Calculations on the H interstitial in hexagonal ordered Sr$_{0.5}$Ca$_{0.5}$P (P-62m, hexagonal) with DD-RSH-CAM yield a transition level above valence band (+1/-1) of 0.41 eV and a transition level below conduction band (+1/-1) of 0.94 eV.
With DFT (r2SCAN), we obtain for La on Zr's site next to Sc on Hf's site in HfZrO4 (Pc) (an ordered alloy) (remark: the host may rearrange around La_Zr–Sc_Hf(+1)) a transition level above valence band (+1/0) of 0.00 eV.
With r²SCAN with HSE06 band edges, we obtain for I on O's site in DyBi2O4I (P4/mmm) (remark: 4f levels left out) a transition level above valence band (+1/0) of 2.17 eV and a transition level below conduction band (+1/0) of 0.00 eV.
Calculations on the H interstitial in orthorhombic Mg$_2$BO$_3$F (Pnma, orthorhombic) with hybrid DFT (HSE06) yield a transition level above valence band (+1/-1) of 4.17 eV and a transition level below conduction band (+1/-1) of 2.37 eV.
With DD-RSH-CAM, we obtain for a Si atom occupying a P lattice site in monoclinic Sr$_3$P$_{14}$ (P2$_1$/c, monoclinic) (Wyckoff 4e, x = 0.38, y = 0.71, z = 0.73) (remark: further charges may be stable) a transition level above valence band (+1/-1) of 0.96 eV and a transition level below conduction band (+1/-1) of 1.80 eV.
With DD-RSH-CAM, we obtain for a S-site vacancy in δ-GeS$_2$ (crystallographic site 16d, x/a = 0, y/b = 0.25, z/c = 0.01) (remark: further charges may be stable) a transition level above valence band (+2/0) of 1.12 eV, a transition level below conduction band (+2/0) of 3.00 eV, a transition level above valence band (0/-1) of 3.19 eV, a transition level below conduction band (0/-1) of 0.93 eV, a transition level above valence band (-1/-2) of 3.64 eV and a transition level below conduction band (-1/-2) of 0.48 eV.
With hybrid DFT (HSE06), we obtain for La on Hf's site next to La on Hf's site in HfO2 (Pca21) (remark: the host may rearrange around La_Hf–La_Hf(+1)) a transition level above valence band (+1/0) of 0.69 eV and a transition level below conduction band (+1/0) of 5.40 eV.
With r²SCAN+rVV10 with HSE06 band edges, we obtain for the Li interstitial in monoclinic PdSeO$_3$ (P2$_1$/m, monoclinic) a transition level above valence band (+1/0) of 1.97 eV and a transition level below conduction band (+1/0) of 0.88 eV.
With r²SCAN with HSE06 band edges, we obtain for a N atom occupying a Sb lattice site in half-Heusler RuTaSb (remark: further charges may be stable) a transition level above valence band (-1/-2) of 0.85 eV, a transition level below conduction band (-1/-2) of 0.44 eV, a transition level above valence band (-2/-3) of 1.03 eV, a transition level below conduction band (-2/-3) of 0.26 eV, a transition level above valence band (-3/-4) of 1.16 eV and a transition level below conduction band (-3/-4) of 0.14 eV.
Calculations on As on Ge's site in MgGeSb2 (I-42d) with r²SCAN+rVV10 with HSE06 band edges yield a transition level above valence band (+1/0) of 0.54 eV, a transition level below conduction band (+1/0) of 0.46 eV, a transition level above valence band (0/-1) of 0.86 eV and a transition level below conduction band (0/-1) of 0.14 eV.
Calculations on the H interstitial in monoclinic NbGaO$_4$ (C2/m, monoclinic) with hybrid DFT (HSE06) yield a transition level above valence band (+1/0) of 4.13 eV, a transition level below conduction band (+1/0) of 0.99 eV, a transition level above valence band (0/-1) of 4.55 eV and a transition level below conduction band (0/-1) of 0.57 eV.
Calculations on O vacancy in La4Si2O7S3 (I41/amd) (site 16h at 0 0.03 0.17) with r²SCAN with HSE06 band edges (remark: further charges may be stable) yield a transition level above valence band (+2/0) of 1.91 eV and a transition level below conduction band (+2/0) of 1.84 eV.
With hybrid DFT (HSE06), we obtain for the Li interstitial in monoclinic KPO$_3$ (P2$_1$/c, monoclinic) (remark: further charges may be stable) a transition level above valence band (+1/0) of 6.06 eV and a transition level below conduction band (+1/0) of 0.98 eV.
With hybrid DFT (HSE06), we obtain for an O-site vacancy in ilmenite-type ZnGeO$_3$ (remark: further charges may be stable) a transition level above valence band (+2/0) of 3.15 eV and a transition level below conduction band (+2/0) of 1.27 eV.
Calculations on Sb on Ge's site in amorphous GeO2 (mean over sites) with DFT (r2SCAN) (remark: the same calculation in HSE06 failed its lab check; a learned potential made the glass) yield a transition level above valence band (+1/0) of 2.29 eV, a transition level above valence band (0/-1) of 2.27 eV and a transition level above valence band (+1/-1) of 2.28 eV.
Calculations on Sb on Sn's site in MgSnAsP (I212121) with r²SCAN+rVV10 with HSE06 band edges yield a transition level above valence band (+1/0) of 1.32 eV, a transition level below conduction band (+1/0) of 0.39 eV, a transition level above valence band (0/-1) of 1.70 eV and a transition level below conduction band (0/-1) of 0.01 eV.
Calculations on a pair made of the H interstitial and a Be atom occupying an Al lattice site in AlN with DFT (r2SCAN) yield a transition level above valence band (0/-2) of 3.81 eV.
With hybrid DFT (HSE06), we obtain for a C atom occupying an O lattice site in orthorhombic Te$_2$SO$_7$ (Pmn2$_1$, orthorhombic) (Wyckoff 4b, (x, y, z) = (0.24, 0.91, 0.87)) (remark: further charges may be stable) a transition level above valence band (+4/+2) of 1.67 eV, a transition level below conduction band (+4/+2) of 3.29 eV, a transition level above valence band (+2/0) of 1.90 eV, a transition level below conduction band (+2/0) of 3.06 eV, a transition level above valence band (0/-2) of 3.01 eV and a transition level below conduction band (0/-2) of 1.94 eV.
Calculations on the Cu self-interstitial in cubic Cu$_3$Y$_3$Sb$_4$ (I-43d, cubic) with r²SCAN with HSE06 band edges yield a transition level above valence band (+1/0) of 0.62 eV and a transition level below conduction band (+1/0) of 0.01 eV.
Calculations on a Cl atom occupying an O lattice site in monoclinic NaBS$_2$O$_8$ (P2/c, monoclinic) (Wyckoff position 4g (0.16, 0.15, 0.99)) with hybrid DFT (HSE06) (remark: further charges may be stable) yield a transition level above valence band (+1/-1) of 3.87 eV and a transition level below conduction band (+1/-1) of 4.37 eV.
With hybrid DFT (HSE06), we obtain for a Cu atom occupying a C lattice site in 4H-SiC (P6$_3$mc, hexagonal) (2a site at (0, 0, 0.19)) (remark: further charges may be stable) a transition level above valence band (+3/+2) of 1.29 eV, a transition level below conduction band (+3/+2) of 1.85 eV, a transition level above valence band (+2/+1) of 1.30 eV, a transition level below conduction band (+2/+1) of 1.84 eV, a transition level above valence band (+1/0) of 1.82 eV and a transition level below conduction band (+1/0) of 1.33 eV.
Calculations on the Al interstitial in α-Si$_3$N$_4$ with r²SCAN with HSE06 band edges yield a transition level above valence band (+3/+2) of 1.88 eV, a transition level below conduction band (+3/+2) of 4.26 eV, a transition level above valence band (+2/+1) of 2.70 eV and a transition level below conduction band (+2/+1) of 3.44 eV.
Calculations on Ca vacancy in CaTiSiO5 (C2/c) with r²SCAN with HSE06 band edges yield a transition level above valence band (+1/-1) of 1.21 eV, a transition level below conduction band (+1/-1) of 3.48 eV, a transition level above valence band (-1/-2) of 1.26 eV and a transition level below conduction band (-1/-2) of 3.43 eV.
With r²SCAN with HSE06 band edges, we obtain for a Si-site vacancy in wollastonite (CaSiO$_3$) (P-1, triclinic) (2i site at (0.23, 0.55, 0.32)) (remark: further charges may be stable) a transition level above valence band (-1/-2) of 3.45 eV, a transition level below conduction band (-1/-2) of 3.21 eV, a transition level above valence band (-2/-3) of 4.63 eV, a transition level below conduction band (-2/-3) of 2.03 eV, a transition level above valence band (-3/-4) of 5.09 eV and a transition level below conduction band (-3/-4) of 1.57 eV.
With r²SCAN with HSE06 band edges, we obtain for a Si-site vacancy in triclinic Al$_2$Ru$_3$Si$_3$ (P-1, triclinic) (2i site at (0.27, 0.03, 0.52)) a transition level above valence band (-3/-4) of 0.03 eV and a transition level below conduction band (-3/-4) of 0.57 eV.
Calculations on the W self-interstitial in monoclinic WScN$_3$ (P2$_1$/m, monoclinic) with r²SCAN with HSE06 band edges (remark: further charges may be stable) yield a transition level above valence band (+4/+3) of 1.46 eV and a transition level below conduction band (+4/+3) of 1.12 eV.
Calculations on an Al atom occupying a Si lattice site in monoclinic La$_2$SiO$_5$ (C2/c, monoclinic) with r²SCAN with HSE06 band edges yield a transition level above valence band (0/-1) of 1.30 eV and a transition level below conduction band (0/-1) of 4.99 eV.
With hybrid DFT (HSE06), we obtain for a Co atom occupying a Si site in amorphous N$_{18.18}$O$_{45.45}$Si$_{36.36}$ (average over sites) (remark: this method failed its lab check in oxides; a learned potential made the glass; HSE06 spreads holes too much in silica) a transition level above valence band (0/-1) of 1.05 eV, a transition level below conduction band (0/-1) of 4.40 eV, a transition level above valence band (-1/-2) of 3.19 eV and a transition level below conduction band (-1/-2) of 2.27 eV.
With r²SCAN+rVV10 with HSE06 band edges, we obtain for the H interstitial in tetragonal ZnCuAgSiTe$_4$ (I-4, tetragonal) a transition level above valence band (+1/-1) of 0.26 eV and a transition level below conduction band (+1/-1) of 0.73 eV.
Calculations on interstitial Bi in BiInS3 (P21/m) with hybrid DFT (HSE06) yield a transition level above valence band (+3/+1) of 1.61 eV and a transition level below conduction band (+3/+1) of 0.36 eV.
With hybrid DFT (HSE06), we obtain for interstitial O in Bi7Nb3O18 (P1) a transition level above valence band (0/-2) of 1.03 eV and a transition level below conduction band (0/-2) of 2.22 eV.
With r²SCAN with HSE06 band edges, we obtain for S on F's site in Hg2(AsO4)F (C2/c) (remark: further charges may be stable) a transition level above valence band (+2/+1) of 0.51 eV, a transition level below conduction band (+2/+1) of 1.70 eV, a transition level above valence band (+1/-1) of 1.20 eV and a transition level below conduction band (+1/-1) of 1.00 eV.